Computed values

a cubic ZnS (110)/tetragonal CuAlS2 (110) stack was studied in r2SCAN+rVV10 (remark: this method missed its lab check), where its conduction band offset ΔE_c (positive if lower in CuAlS2) equals -0.51 eV.